{"compound": "ordered Mg0.5Hg0.5Se", "space_group": "#8", "system": "at a temperature of 300 K", "method": "r2SCAN+rVV10", "phonon frequency below which 50% of the heat is carried [cm-1]": 34, "phonon frequency below which 90% of the heat is carried [cm-1]": 93}
{"compound": "BiCa2SbZn", "space_group": "#36", "system": "at a temperature of 300 K", "method": "r2SCAN+rVV10", "phonon frequency below which 50% of the heat is carried [cm-1]": 33, "phonon frequency below which 90% of the heat is carried [cm-1]": 147}
{"compound": "orthorhombic CrO4V", "system": "at a temperature of 300 K", "method": "r2SCAN+U", "phonon frequency below which 50% of the heat is carried [cm-1]": 98, "phonon frequency below which 90% of the heat is carried [cm-1]": 246}
{"compound": "AsNSr3", "space_group": "#62", "system": "at a temperature of 300 K", "method": "r2SCAN+rVV10", "phonon frequency below which 50% of the heat is carried [cm-1]": 50, "phonon frequency below which 90% of the heat is carried [cm-1]": 312}
{"compound": "CuHo3S7Si", "space_group": "#173", "system": "at a temperature of 300 K", "method": "r2SCAN meta-GGA", "phonon frequency below which 50% of the heat is carried [cm-1]": 38, "phonon frequency below which 90% of the heat is carried [cm-1]": 89}
{"compound": "H6Mg7O14Si2", "space_group": "#173", "system": "at a temperature of 300 K", "method": "r2SCAN meta-GGA", "phonon frequency below which 50% of the heat is carried [cm-1]": 94, "phonon frequency below which 90% of the heat is carried [cm-1]": 152}
{"compound": "Sc4BCl6", "space_group": "Pbam", "system": "at 600 K", "method": "r2SCAN meta-GGA", "phonon frequency below which 50% of the heat is carried [cm-1]": 65, "phonon frequency below which 90% of the heat is carried [cm-1]": 164}
{"compound": "Cr2GaNaO8", "space_group": "#12", "system": "at a temperature of 300 K", "method": "r2SCAN meta-GGA", "phonon frequency below which 50% of the heat is carried [cm-1]": 66, "phonon frequency below which 90% of the heat is carried [cm-1]": 238}
{"compound": "InO9P3", "space_group": "#9", "system": "at a temperature of 600 K", "method": "r2SCAN meta-GGA", "phonon frequency below which 50% of the heat is carried [cm-1]": 47, "phonon frequency below which 90% of the heat is carried [cm-1]": 482}
{"compound": "Cr3O8Sr2", "space_group": "#2", "system": "at a temperature of 300 K", "method": "r2SCAN+U", "phonon frequency below which 50% of the heat is carried [cm-1]": 60, "phonon frequency below which 90% of the heat is carried [cm-1]": 182}
{"compound": "AlLa2O6Sc", "space_group": "#14", "system": "at a temperature of 300 K", "method": "r2SCAN meta-GGA", "phonon frequency below which 50% of the heat is carried [cm-1]": 60, "phonon frequency below which 90% of the heat is carried [cm-1]": 343}
{"compound": "Ge3Hf5", "space_group": "#193", "system": "at a temperature of 600 K", "method": "r2SCAN meta-GGA", "phonon frequency below which 50% of the heat is carried [cm-1]": 57, "phonon frequency below which 90% of the heat is carried [cm-1]": 143}
{"compound": "BaZnCl4", "space_group": "Pbcn", "system": "at 300 K", "method": "r2SCAN+rVV10", "phonon frequency below which 50% of the heat is carried [cm-1]": 30, "phonon frequency below which 90% of the heat is carried [cm-1]": 89}
{"compound": "N6Si2Sr5", "space_group": "#15", "system": "at a temperature of 600 K", "method": "r2SCAN meta-GGA", "phonon frequency below which 50% of the heat is carried [cm-1]": 81, "phonon frequency below which 90% of the heat is carried [cm-1]": 566}
{"compound": "10H-ZnS", "space_group": "P63mc", "system": "at 600 K", "method": "r2SCAN meta-GGA", "phonon frequency below which 50% of the heat is carried [cm-1]": 52, "phonon frequency below which 90% of the heat is carried [cm-1]": 108}
{"compound": "Nb3Se4", "space_group": "#176", "system": "at a temperature of 300 K", "method": "r2SCAN meta-GGA", "phonon frequency below which 50% of the heat is carried [cm-1]": 55, "phonon frequency below which 90% of the heat is carried [cm-1]": 131}